Simulation summary

- SrS4O13 (#15): r2SCAN isochoric specific heat at 298 K 0.675 J/(g K)
- hexagonal MnFeP (#189): r2SCAN elastic constant (C11) 334 GPa, elastic constant (C12) 106 GPa, elastic constant (C13) 136 GPa, elastic constant (C33) 281 GPa, elastic constant (C44) 130 GPa
- Sn3SeS2 (#164), p-type conduction: HSE06 with spin–orbit coupling Seebeck coefficient at 300 K (doping 1e+19 per cm³) 234 μV/K, Seebeck coefficient at 300 K (doping 1e+20 per cm³) 73 μV/K, Seebeck coefficient at 300 K (doping 1e+21 per cm³) 35 μV/K
- Zr2Cr2Si2C (C2/m): r2SCAN elastic constant (C44) 127 GPa, elastic constant (C55) 102 GPa, elastic constant (C66) 95.3 GPa, elastic constant (C15) 28.0 GPa, elastic constant (C25) 6.1 GPa, elastic constant (C35) -2.8 GPa
- BaSr3Sn4O12 (#123): PBEsol energy of formation -2.28 eV/atom
- WTiO4 (#26), N_{O} (next to 2 W), substitution level 1/16: HSE06 density of states within about 0.4 eV of the Fermi level 0.118 states/eV per atom
- YFe2B2 (#139): r2SCAN volume 11.9 Å³/atom
- RbZnSbBr6 (#149): r²SCAN+rVV10 energy above hull 65 meV/atom, cohesive energy 2.62 eV/atom, density 3.96 g/cm³, formation energy with spin-orbit coupling -1.032 eV/atom
- La2PtGe3 (#164): r2SCAN calculated band gap 0.00 eV
- Rb2PdWS4 (#70): r²SCAN+rVV10 calculated least direct gap with spin-orbit coupling 1.37 eV
- InGaZnO4 (#10), Li_{Zn}-V_{Zn}, modeled as an ordered alloy: HSE06 (remark: the host may rearrange around Li_Zn–v_Zn(0)) net spin moment (charge 0) 1 μB
- Mg2MnMoO6 (#1): r²SCAN+U and HSE06 largest longitudinal e 0.90 C/m², largest longitudinal d 4.2 pC/N, largest shear d 7.2 pC/N, size of hydrostatic d 1.7 pC/N, largest longitudinal g 24.7 mV m/N, largest thickness coupling k2 1.6 %
- TbIrGe (#62): r2SCAN volume 18.7 Å³/atom
- ScTiSbO6 (P-31c), Nb on Ti's site: HSE06 transition level above valence band (+1/0) 3.77 eV, transition level below conduction band (+1/0) 0.67 eV, transition level above valence band (0/-1) 4.24 eV, transition level below conduction band (0/-1) 0.20 eV
- TaN(10-11) [P-62m]/orthorhombic ZnSiN2(010) stack: r²SCAN+rVV10 (remark: this method failed a lab check: work of separation) work of separation 2.34 J/m²
- LaYIr2Ge4 (#71): r2SCAN nearest neighbours (Ir–Ge) 2.47 Å, nearest neighbours (Y–Ge) 2.97 Å, nearest neighbours (La–Ir) 3.25 Å
- RbHS (#63), (001) in-plane biaxial strain of +1%: PBEsol lowest optical phonon at the zone centre (negative if imaginary) 46.64 cm⁻¹, mean electronic relative permittivity 2.963, long-wavelength refractive index (mean over directions) 1.721
- TiFeNiAl (#216): r2SCAN bulk modulus 166 GPa
- Tl3Sm2HoTe6 (C2/m): r²SCAN+rVV10 shifted to the HSE06 gap refractive index at long wavelengths 3.02, electronic permittivity 9.11, refractive index at 589 nm 3.56, birefringence at long wavelengths 0.048, birefringence at 589 nm 0.041, onset of direct absorption at 1 per μm 2.24 eV
- La2IrRh (#225): r2SCAN energy of formation -0.67 eV/atom
- PtBi5 (#8): r²SCAN+rVV10 electrons per atom (filled shells, Pt 5d) 9.0, band centre from the Fermi level (filled shells, Pt 5d) -3.58 eV, electrons per atom (filled shells, Bi 6s) 1.9, band centre from the Fermi level (filled shells, Bi 6s) -10.92 eV, electrons per atom (filled shells, Bi 6p) 3.1, band centre from the Fermi level (filled shells, Bi 6p) -2.92 eV
- Sc4Rh3Ge (#47): r2SCAN plasma frequency 4.16 eV, rms Fermi velocity 5.50 ×10⁵ m/s, resistivity times mean free path 16.4 ×10⁻¹⁶ Ω m², lowest plasma frequency 3.76 eV, highest plasma frequency 4.48 eV, resistivity times mean free path along best axis 15.2 ×10⁻¹⁶ Ω m²
- Tl2HAsO4 (#1): HSE06 calculated band gap 3.53 eV
- La2Pt3Ga (#69): r2SCAN interband ε2 (0.5 eV) 87, interband ε2 (0.75 eV) 58, interband ε2 (1 eV) 32, interband ε2 (1.25 eV) 22, interband ε2 (1.5 eV) 17, interband ε2 (2 eV) 12